Computed values

DFT-r2SCAN gives Sr$_2$BiVO$_6$ in Cmc2$_1$ an ion-clamped dielectric constant (r²SCAN) of 3.64.
DFT-r2SCAN gives CaBe$_2$N$_2$ in I4/mcm an ion-clamped dielectric constant (r²SCAN) of 4.77.
DFT-r2SCAN gives Cs$_2$LiVO$_4$ in Cmc2$_1$ an ion-clamped dielectric constant (r²SCAN) of 2.95.
DFT-r2SCAN gives dilithium cyanamide in I4/mmm an ion-clamped dielectric constant (r²SCAN) of 2.63.
DFT-r2SCAN gives barium calcium tungsten oxide in I4/m an ion-clamped dielectric constant (r²SCAN) of 4.18.
DFT-r2SCAN predicts that cubic perovskite cesium strontium chloride has an ion-clamped dielectric constant (r²SCAN) of 2.48.
DFT-r2SCAN gives CaGa$_2$As$_2$ in R-3m an ion-clamped dielectric constant (r²SCAN) of 12.64.
DFT-r2SCAN gives Cs2MgH4 in C2/m an ion-clamped dielectric constant (r²SCAN) of 2.89.
DFT-r2SCAN gives CsSiBr$_3$ in P2$_1$/m an ion-clamped dielectric constant (r²SCAN) of 3.23.
DFT-r2SCAN predicts that NaCaP in P-62m has an ion-clamped dielectric constant (r²SCAN) of 6.92.
DFT-r2SCAN gives distrontium cerium oxide in Pbam an ion-clamped dielectric constant (r²SCAN) of 4.08.
DFT-r2SCAN gives InSn$_2$Ta$_3$O$_{10}$ in P4/mmm an ion-clamped dielectric constant (r²SCAN) of 5.66.